formula	symmetry	case	method	remark	result
gadolinium silver silicide (GdAg$_{2}$Si$_{2}$)	I4/mmm	-	DFT (r2SCAN)	-	magnetic moment 0.0 Bohr magnetons per atom
silver magnesium aluminum sulfide (Ag$_{2}$MgAlS$_{4}$)	I$\bar{4}$	-	DFT (r2SCAN)	-	product of resistivity and electron mean free path along the least favourable axis 82.4 ×10⁻¹⁶ Ω m²; spin polarization P of the electric current -78 %
chromium tin sulfide (Cr$_{3}$SnS$_{8}$)	R$\bar{3}$m	-	DFT (r2SCAN)	-	bulk modulus 44 GPa
CaNi2O4	P2/c	at 600 K	r2SCAN+U	-	frequency ω at which the normalized cumulative κ$_{L}$ reaches 50% 82 1/cm; frequency ω at which the normalized cumulative κ$_{L}$ reaches 90% 233 1/cm
BaSi$_{4}$O$_{9}$	P$\bar{6}$c2	-	DFT (r2SCAN)	-	formation energy per atom -3.1 eV per atom
amorphous Ge–Te–O (7.3 at.% Ge, 26 at.% Te and 66.7 at.% O)	-	-	r2SCAN+rVV10	a learned potential made the glass	mass density (ρ) 5.32 g cm⁻³
intermetallic Ta$_{20}$Os$_{7}$Au$_{3}$	Amm2	-	DFT (r2SCAN)	-	calculated density 18.14 g cm⁻³; signed distance to the hull of all other phases (positive above) 36 meV atom⁻¹; E$_{coh}$ 7.84 eV per atom; DOS at E$_{F}$ 0.65 per eV per atom
platinum copper phosphide (Pt$_{6}$Cu$_{5}$P)	C2/m	-	DFT (r2SCAN)	-	CIELAB lightness 81; colour parameter a* -1; b* 4; C*$_{ab}$ 4